First-principles data

Q: What does r2SCAN give for Pd8Te in No. 139 (+2% uniaxial strain along [001])?
A: The wavenumber of the lowest-lying optical phonon at the Brillouin zone centre (negative if imaginary) is 55.18 1/cm.

Q: What does r²SCAN+rVV10 give for the Ba3NiAu(001) surface in No. 12 (Au termination above Ba)?
A: The γ_surf is 0.5 J m⁻².

Task: estimate the r2SCAN result for Ti2TaPt in No. 131.
Answer: K0 192 GPa

Experiment gives CaMoO4 (I41/a) a density of 4.23 g/cm³ (powellite).
Q: What does r2SCAN give for scheelite-type CaMoO4?
A: The energy above the hull (EAH) is 0.0 meV atom⁻¹, the atomization energy per atom is 5.93 eV atom⁻¹ and the D_calc is 4.27 g/cm^3.

Q: What does optB88-vdW give for ZrCoGe in No. 62?
A: The D(E) averaged from about 0.4 eV below to about 0.4 eV above EF is 0.728 states/eV per atom.

Q: What does r2SCAN give for ThRhGa in No. 189?
A: The shortest Rh–Ga bond length is 2.65 Å and the shortest Th–Rh bond length is 2.98 Å.

Q: What does r²SCAN+rVV10 with HSE06 band edges give for the Cd self-interstitial (Cd_{i}) in HgCdS2 in No. 31 (in the growth that favours it most) (remark: further charges may be stable)?
A: The E_f(q = +2, EF = E_VBM) is -0.20 eV, the E_f(q = +1, EF = E_VBM) is 1.01 eV and the E_f(q = 0, EF = E_VBM) is 2.25 eV.

Task: estimate the r2SCAN result for the Cd2Hg3S2Te3(11-20) surface in No. 160 (6.6 Å film).
Answer: calculated Eg^dir 1.268 eV

Task: estimate the r2SCAN result for La3Au2Zn3 in No. 63.
Answer: DOS at the Fermi level (SOC included) 0.79 per eV per atom

Q: What does r2SCAN give for the Cs2TaBr2I4(110) surface in No. 12 (6.4 Å film)?
A: The D(E) averaged from about 0.2 eV below to about 0.2 eV above EF is 1.051 states/eV per atom.

Q: What does r2SCAN give for YRh2Ga in Fm-3m?
A: The imaginary dielectric function ε2 (interband only) at 0.5 eV is 59, the imaginary dielectric function ε2 (interband only) at 0.75 eV is 52, the imaginary dielectric function ε2 (interband only) at 1 eV is 43, the imaginary dielectric function ε2 (interband only) at 1.25 eV is 36, the imaginary dielectric function ε2 (interband only) at 1.5 eV is 32 and the imaginary dielectric function ε2 (interband only) at 2 eV is 11.

Q: What does r2SCAN give for Pr2Mn3Cu9P7 in P-6?
A: The 5d-projected local density of states at the Fermi level per eV per praseodymium atom is 0.15, the 3d-projected local density of states at the Fermi level per eV per manganese atom is 0.12, the 3d-projected local density of states at the Fermi level per eV per copper atom is 0.037 and the 3p-projected local density of states at the Fermi level per eV per phosphorus atom is 0.098.